According to GGA-PBE, Ru2IrNiSi8 in R3m has a volume of the unit cell (hexagonal axes, 36 atoms) of 534.9 Å³.